Compound; Space group; Theory; Result
orthorhombic Na1 S1 Se1 Tl1; I212121; r2SCAN; "unit cell volume 477.1 Å³; number of atoms in the cell 16"
hexagonal Al1 C2 Cr2 Ti1; P63/mmc; r2SCAN; "unit cell volume 133.6 Å³; number of atoms in the cell 12"
cubic Cu1 N1 Ni3; Pm-3m; HSE12; volume of the unit cell (Z = 1) 51.45 Å³
Sc2Pd2CuAu; Amm2; HSE06; "unit cell volume 203.5 Å³; number of atoms in the cell 12"
ScTa8; I4/mmm; PET-OMAD-S (machine-learned potential); "unit-cell volume 324.4 Å³; number of formula units Z 2"
tetragonal C1 Mn2; I4/mcm; PET-OMat-S (machine-learned potential); "volume of the unit cell 102.8 Å³; number of formula units Z 4; volume per atom 8.570 Å³"
monoclinic La1 Pb4 Ru4 Si4 Y3; Cm; PET-OMat-S (machine-learned potential); "unit cell volume 693.5 Å³; number of formula units Z 2"
hexagonal Ga3 Ir1 Sr2; P63/mmc; r2SCAN; "cell volume 254.2 Å³; number of atoms in the cell 12"